- a-GeO (atomic ratio Ge:O = 33.3:66.7), Cl_O defect, ⟨…⟩ over sites: HSE06 hybrid DFT (remark: this method failed its lab check; a learned potential made the glass; the carrier often lies away from the defect) (0/+) donor level above the valence band 4.01 eV, (0/+) donor level below the conduction band 1.21 eV, (−/0) acceptor level above the valence band 3.74 eV, (−/0) acceptor level below the conduction band 1.49 eV, (−/+) transition level above the valence band 3.88 eV, (−/+) transition level below the conduction band 1.35 eV
- SnSiSe3 (space group P21/c, #14), N_Se defect, 4e Wyckoff site, (x, y, z) = (0.51, 0.72, 0.81): r2SCAN+rVV10 with HSE06 band edges (remark: further charges may be stable) (−/0) acceptor level above the valence band 0.33 eV, (−/0) acceptor level below the conduction band 1.89 eV
- Bi2WO4(TeO3)2 (space group C2/c, #15), Pb_Bi defect: HSE06 hybrid DFT (remark: further charges may be stable) (−/+) transition level above the valence band 0.79 eV, (−/+) transition level below the conduction band 3.12 eV
- Ag2Zn3F8 (space group C2/m, #12), S_F defect, site multiplicity 4, Wyckoff letter i, coordinates 0.1, 0, 0.67: DD-RSH-CAM (remark: further charges may be stable) (−/0) acceptor level above the valence band 3.50 eV, (−/0) acceptor level below the conduction band 3.51 eV
- hexagonal Ga2S3 (space group P61, #169), S_Ga defect, position 6a, x/a = 0.02, y/b = 0.36, z/c = 0.66: DD-RSH-CAM (remark: further charges may be stable) (3−/2−) triple acceptor level above the valence band 2.39 eV, (3−/2−) triple acceptor level below the conduction band 1.12 eV
- WMoSe2S2 (space group P-6m2), Nb on W's site: r2SCAN+rVV10 with HSE06 band edges (−/0) acceptor level above the valence band 0.09 eV, (−/0) acceptor level below the conduction band 1.17 eV
- InGaZnO4 (space group P2/m, #10), (Li_Zn–Al_Ga) defect complex, ordered mixed crystal: r2SCAN meta-GGA (−/0) acceptor level above the valence band 0.09 eV
- Lu2Ti4O11 (space group C2/c), Cr on Ti's site, site 8f at 0.11 0.02 0.82: r2SCAN with HSE06 band edges (remark: further charges may be stable) (+/2+) double donor level above the valence band 1.55 eV, (+/2+) double donor level below the conduction band 3.26 eV, (0/+) donor level above the valence band 2.17 eV, (0/+) donor level below the conduction band 2.64 eV, (−/0) acceptor level above the valence band 2.82 eV, (−/0) acceptor level below the conduction band 1.99 eV
- Zn2GaPN4 (space group I-4), Al on Zn's site, site 2a at 0 0 0: r2SCAN with HSE06 band edges (0/+) donor level above the valence band 3.84 eV, (0/+) donor level below the conduction band 0.04 eV
- RbNa2BO3 (space group Pmmn, #59), B_i defect: HSE06 hybrid DFT (remark: further charges may be stable) (−/0) acceptor level above the valence band 4.64 eV, (−/0) acceptor level below the conduction band 0.21 eV
- Ga2GeSe (space group I-42d), interstitial Ge: r2SCAN with HSE06 band edges (+/2+) double donor level above the valence band 0.62 eV, (+/2+) double donor level below the conduction band 0.57 eV, (0/+) donor level above the valence band 0.72 eV, (0/+) donor level below the conduction band 0.48 eV, (2−/0) transition level above the valence band 0.91 eV, (2−/0) transition level below the conduction band 0.29 eV
- Sr2GeO4 (space group Pna21, #33), Ge_i defect: HSE06 hybrid DFT (remark: further charges may be stable) (2+/4+) transition level above the valence band 2.08 eV, (2+/4+) transition level below the conduction band 3.39 eV, (0/2+) transition level above the valence band 3.41 eV, (0/2+) transition level below the conduction band 2.07 eV
- Ruddlesden-Popper Sr2SnO4 (space group I4/mmm, #139), Sr_i defect: r2SCAN with HSE06 band edges (remark: further charges may be stable) (+/2+) double donor level above the valence band 4.46 eV, (+/2+) double donor level below the conduction band 0.05 eV, (0/+) donor level above the valence band 4.50 eV, (0/+) donor level below the conduction band 0.01 eV
- xenotime-type ScAsO4, As_Sc defect: HSE06 hybrid DFT (remark: further charges may be stable) (0/2+) transition level above the valence band 1.37 eV, (0/2+) transition level below the conduction band 4.63 eV
- monoclinic LaNbO4, Nb_i defect: DD-RSH-CAM (4+/5+) transition level above the valence band 2.97 eV, (4+/5+) transition level below the conduction band 3.61 eV, (3+/4+) transition level above the valence band 3.56 eV, (3+/4+) transition level below the conduction band 3.02 eV, (2+/3+) triple donor level above the valence band 4.07 eV, (2+/3+) triple donor level below the conduction band 2.52 eV
- Ge2TeSe (space group R3m, #160), Se_Ge defect, position 3a, x/a = 0, y/b = 0, z/c = 0.17: r2SCAN+rVV10 with HSE06 band edges (remark: further charges may be stable) (2−/0) transition level above the valence band 0.07 eV, (2−/0) transition level below the conduction band 0.38 eV, (4−/2−) transition level above the valence band 0.28 eV, (4−/2−) transition level below the conduction band 0.17 eV
- Y2Te3 (space group R-3m, #166), Zr_Y defect: r2SCAN+rVV10 with HSE06 band edges (remark: further charges may be stable) (0/+) donor level above the valence band 1.19 eV, (0/+) donor level below the conduction band 0.32 eV
- SrCa(CO3)2 (space group Pmc21, #26), N_O defect, 4c position, (x, y, z) = (0.21, 0.49, 0.04): r2SCAN with HSE06 band edges (remark: further charges may be stable) (−/0) acceptor level above the valence band 2.89 eV, (−/0) acceptor level below the conduction band 3.90 eV
- hexagonal WSi2 (space group P6222), As on Si's site: HSE06 hybrid DFT (remark: further charges may be stable) (0/+) donor level above the valence band 0.44 eV, (0/+) donor level below the conduction band 0.00 eV
- zinc-blende ZnSe (space group F-43m, #216), (H_i–V_Se) defect complex: HSE06 hybrid DFT (−/+) transition level above the valence band 2.02 eV, (−/+) transition level below the conduction band 0.39 eV
- Sr2CaO3 (space group P-3m1, #164), V_Ca defect: HSE06 hybrid DFT (remark: further charges may be stable) (−/+) transition level above the valence band 0.57 eV, (−/+) transition level below the conduction band 4.30 eV, (2−/−) double acceptor level above the valence band 0.92 eV, (2−/−) double acceptor level below the conduction band 3.95 eV
- YZnAsO (space group P4/nmm), Zn vacancy: HSE06 hybrid DFT (remark: further charges may be stable) (2−/0) transition level above the valence band 0.11 eV, (2−/0) transition level below the conduction band 1.69 eV
- SrLaAgSe2S (space group Cmcm, #63), V_Ag defect: r2SCAN+rVV10 with HSE06 band edges (0/+) donor level above the valence band 0.40 eV, (0/+) donor level below the conduction band 1.91 eV, (−/0) acceptor level above the valence band 0.51 eV, (−/0) acceptor level below the conduction band 1.80 eV
- CaHfTi2O7 (space group P-1, #2), Li_Ca defect, site multiplicity 2, Wyckoff letter i, coordinates 0.0, 0.25, 0.01: HSE06 hybrid DFT (+/2+) double donor level above the valence band 1.08 eV, (+/2+) double donor level below the conduction band 3.55 eV, (−/+) transition level above the valence band 1.29 eV, (−/+) transition level below the conduction band 3.34 eV
- monoclinic WO3 (space group P21/c, #14), Li_i defect: r2SCAN with HSE06 band edges (0/+) donor level above the valence band 2.90 eV, (0/+) donor level below the conduction band 0.00 eV
- LaV3O9 (space group P21/m), La on V's site, site 2e at 0.74 0.25 0.35: HSE06 hybrid DFT (2−/0) transition level above the valence band 2.07 eV, (2−/0) transition level below the conduction band 2.13 eV
- BiInS3 (space group P21/m, #11), V_S defect, 2e Wyckoff site, (x, y, z) = (0.75, 0.25, 0.48): r2SCAN+rVV10 with HSE06 band edges (remark: further charges may be stable) (0/2+) transition level above the valence band 0.99 eV, (0/2+) transition level below the conduction band 0.98 eV
- Cu2HgSnTe4 (space group I-42m), Cu on Sn's site: r2SCAN+rVV10 with HSE06 band edges (remark: further charges may be stable) (−/0) acceptor level above the valence band 0.03 eV, (−/0) acceptor level below the conduction band 0.36 eV, (2−/−) double acceptor level above the valence band 0.32 eV, (2−/−) double acceptor level below the conduction band 0.07 eV
- MgHf2O5 (space group Cmcm, #63), N_O defect, on the 8f position with (x, y, z) = (0, 0.31, 0.07): r2SCAN with HSE06 band edges (remark: further charges may be stable) (2+/3+) triple donor level above the valence band 0.44 eV, (2+/3+) triple donor level below the conduction band 6.01 eV, (0/2+) transition level above the valence band 1.28 eV, (0/2+) transition level below the conduction band 5.17 eV, (−/0) acceptor level above the valence band 2.13 eV, (−/0) acceptor level below the conduction band 4.32 eV
- BiAsO4 (space group P21/c, #14), As_i defect: HSE06 hybrid DFT (−/0) acceptor level above the valence band 3.31 eV, (−/0) acceptor level below the conduction band 1.51 eV
- alpha-Si3N4 (space group P31c), Sb on Si's site, site 6c at 0.08 0.51 0: HSE06 hybrid DFT (−/+) transition level above the valence band 3.17 eV, (−/+) transition level below the conduction band 2.96 eV, (2−/−) double acceptor level above the valence band 5.44 eV, (2−/−) double acceptor level below the conduction band 0.70 eV, (3−/2−) triple acceptor level above the valence band 5.68 eV, (3−/2−) triple acceptor level below the conduction band 0.46 eV
- Mg5ZnO6 (space group C2/m, #12), O_i defect: HSE06 hybrid DFT (0/+) donor level above the valence band 0.23 eV, (0/+) donor level below the conduction band 5.27 eV, (2−/0) transition level above the valence band 4.38 eV, (2−/0) transition level below the conduction band 1.12 eV